{"formula": "Ga2Rh2Zn", "sg": "P4/mbm", "xc": "r2SCAN", "main component Vzz of the EFG tensor at Rh [×10²¹ V/m²]": -2.83, "EFG asymmetry parameter η at the Rh site": 0.40, "main component Vzz of the EFG tensor at Zn [×10²¹ V/m²]": 9.41, "EFG asymmetry parameter η at the Zn site": 0.00, "magnitude of the Zn quadrupole coupling constant [MHz]": 27.8, "Zn NQR frequency ν_NQR (highest line) [MHz]": 8.33}
{"formula": "MgRhSn4", "sg": "I4/mcm", "xc": "r2SCAN", "main component Vzz of the EFG tensor at Sn [×10²¹ V/m²]": -5.88, "EFG asymmetry parameter η at the Sn site": 0.62}
{"formula": "ClCsNa2Te", "sg": "Cmcm", "xc": "r²SCAN+rVV10", "main component Vzz of the EFG tensor at Cs [×10²¹ V/m²]": -5.87, "EFG asymmetry parameter η at the Cs site": 0.27, "magnitude of the Cs quadrupole coupling constant [MHz]": 0.487, "Cs NQR frequency ν_NQR (highest line) [MHz]": 0.103, "main component Vzz of the EFG tensor at Na [×10²¹ V/m²]": -0.12, "EFG asymmetry parameter η at the Na site": 0.54}
{"formula": "Al3MnSc3Sn2", "sg": "P-62m", "xc": "r2SCAN", "main component Vzz of the EFG tensor at Sc [×10²¹ V/m²]": 0.59, "EFG asymmetry parameter η at the Sc site": 0.62, "magnitude of the Sc quadrupole coupling constant [MHz]": 3.13, "Sc NQR frequency ν_NQR (highest line) [MHz]": 0.643, "main component Vzz of the EFG tensor at Mn [×10²¹ V/m²]": -0.49, "EFG asymmetry parameter η at the Mn site": 0.00}